| Crystal | Space group | Theory | Result |
|---|---|---|---|
| BaMnSb<sub>2</sub> | I4/mmm | PBE | unit cell volume (16 atoms) 491.5 Å³ |
| Ga2BAs3 | I-4m2 | PBEsol | unit cell volume (Z = 2) 233.0 Å³; volume per atom 19.41 Å³ |
| CuHg<sub>2</sub>AlTe<sub>4</sub> | Pmn2<sub>1</sub> | r2SCAN+rVV10 | unit cell volume 489.8 Å³; number of atoms in the cell 16; volume per atom 30.61 Å³ |
| rock-salt NaBr | Fm-3m | PET-OMat-S (machine-learned potential) | unit cell volume (8 atoms) 220.0 Å³ |
| TiCu<sub>3</sub>Au<sub>2</sub> | Pmm2 | r²SCAN | conventional cell volume 263.2 Å³; number of atoms in the cell 18 |
| Ti<sub>3</sub>VC<sub>2</sub>P<sub>2</sub> | P3m1 | r²SCAN | unit-cell volume (8 atoms) 97.22 Å³ |
| MgTa2C | R-3m | MS0 | conventional cell volume (hexagonal axes) 186.4 Å³; number of atoms in the cell 12 |
| Mg<sub>2</sub>NiAu | P4/mmm | r²SCAN | volume of the unit cell 62.56 Å³; number of atoms in the cell 4 |
| LiYbAs | P4/nmm | r²SCAN | volume of the conventional unit cell 120.4 Å³; number of atoms in the cell 6 |
| C15 CaAl<sub>2</sub> | Fd-3m | PBEsol | cell volume V (Z = 8) 501.2 Å³; volume per atom 20.88 Å³ |
| ordered In<sub>0.25</sub>Ga<sub>0.75</sub>P<sub>0.5</sub>Sb<sub>0.5</sub> | Cm | PBEsol | unit cell volume (16 atoms) 409.5 Å³ |
| half-Heusler MgPtSn | - | MACE-MPA-0 (machine-learned potential) | volume of the conventional unit cell (12 atoms) 257.5 Å³; volume per atom 21.46 Å³ |